DFT results

- C14H14N4O7 (space group P21, no. 4): r2SCAN+rVV10 formation energy from the elements -0.2 eV/atom
- LaOBr (space group P4/nmm), at 300 K: DFT-r2SCAN ω at 50% κph accumulation (100 nm grains) 71 cm⁻¹, ω at 90% κph accumulation (100 nm grains) 339 cm⁻¹
- K2SrCdBiSb (space group Pmc21): r2SCAN+rVV10 electron occupation of the 6p subshell per bismuth atom 4.8, occupied Bi 6p band center relative to the valence band maximum -1.35 eV, electron occupation of the 5s subshell per antimony atom 1.8, occupied Sb 5s band center relative to the valence band maximum -8.50 eV, electron occupation of the 5p subshell per antimony atom 4.7, occupied Sb 5p band center relative to the valence band maximum -1.44 eV
- apatite-type V3Sr5O12F, Gd_Sr, Wyckoff site 6h, x = 0.01, y = 0.25, z = 0.25: r2SCAN with HSE06 band edges (remark: further charges may be stable) full width at half maximum of the emission band at 300 K for hole capture at charge 0 0.53 eV
- AlBiSr2O6 (space group Fm-3m, no. 225): DFT-r2SCAN electron occupation of the 6s subshell per bismuth atom 0.9, occupied Bi 6s band center relative to the valence band maximum -9.27 eV, electron occupation of the 6p subshell per bismuth atom 1.1, occupied Bi 6p band center relative to the valence band maximum -4.64 eV, electron occupation of the 3p subshell per aluminum atom 0.7, occupied Al 3p band center relative to the valence band maximum -3.91 eV
- a-Co0.56Si0.09B0.35: DFT-r2SCAN (remark: a learned potential made the glass) mass density 7.36 g/cm3
- Nb6Mo5Ir (space group Immm): DFT-r2SCAN niobium 4d density of states at the Fermi energy per eV per niobium atom 0.33, molybdenum 4d density of states at the Fermi energy per eV per molybdenum atom 0.60, iridium 5d density of states at the Fermi energy per eV per iridium atom 0.37
- NbBa2OS3 (space group Immm, no. 71): DFT-r2SCAN barium 5d density of states at the Fermi energy per eV per barium atom 0.027, niobium 4d density of states at the Fermi energy per eV per niobium atom 1.00, oxygen 2p density of states at the Fermi energy per eV per oxygen atom 0.018, sulfur 3p density of states at the Fermi energy per eV per sulfur atom 0.096
- Cu2MgY2 (110) (space group P4/mbm, no. 127), terminated by a half-occupied layer of Mg, with Y beneath: DFT-r2SCAN isotropic surface stress f (tensile positive) 0.4 N/m
- PtIrLa4I2 (space group P2/m, no. 10): r2SCAN+rVV10 mean net atomic charge of La from Bader analysis 1.45 e, mean net atomic charge of Ir from Bader analysis -2.13 e, mean net atomic charge of Pt from Bader analysis -2.02 e, mean net atomic charge of I from Bader analysis -0.82 e
- ReTm2C2 (space group Pnma, no. 62): DFT-r2SCAN (remark: metallic, and in good metals electrons carry most of the heat) bulk-to-shear modulus ratio 1.61, speed of longitudinal sound waves 4.71 km s⁻¹, shear-wave speed cs 2.75 km s⁻¹, mean sound velocity vm 3.05 km s⁻¹, TD 362 K, lower limit of lattice thermal conductivity 0.90 W/(m·K)
- Mg2SiO4 (space group Cmc21, no. 36), (Mg_Si + Si_Mg) defect complex, charge: 0: DFT-r2SCAN formation energy of a pair of neighbouring anti-site defects 1.27 eV